Computed values

| Formula | Symmetry | Theory | Result |
|---|---|---|---|
| YVSe4 | I41/amd | r²SCAN | unit cell volume (24 atoms) 667.1 Å³ |
| ordered HfSi0.5Ge0.5O4 | Imm2 | r²SCAN | unit-cell volume (24 atoms) 252.3 Å³ |
| Ge4Se3S | Cm | BEEF-vdW | unit-cell volume 497.7 Å³; number of formula units Z 2; volume per atom 31.11 Å³ |
| NbV3CN3 | P3m1 | PET-OMat-S (machine-learned potential) | volume of the unit cell (8 atoms) 75.34 Å³ |
| TaFe2Rh | I4/mmm | r²SCAN | conventional cell volume 111.4 Å³; number of atoms in the cell 8 |
| HgIn4SnS8 | R3m | r²SCAN | volume of the conventional unit cell (hexagonal axes) 1017 Å³; number of atoms in the cell 42; volume per atom 24.22 Å³ |
| NiCuGaAl | F-43m | LDA | volume of the unit cell 189.8 Å³; number of formula units Z 4; volume per atom 11.86 Å³ |
| Eu2O2(SO4) | C2/c | B3LYP | conventional cell volume 460.4 Å³; number of formula units Z 4 |
| Ta5Cr | Cmmm | r²SCAN | unit cell volume (Z = 2) 203.9 Å³; volume per atom 16.99 Å³ |
| zinc-blende manganese mononitride | - | r²SCAN | unit cell volume (Z = 4) 75.38 Å³; volume per atom 9.422 Å³ |
| ordered ZnS0.75Te0.25 | I-42m | GGA-PBEsol | conventional cell volume (16 atoms) 337.8 Å³ |
| Al2NAs | P3m1 | GGA-PBE | volume of the conventional unit cell 65.30 Å³; number of formula units Z 1 |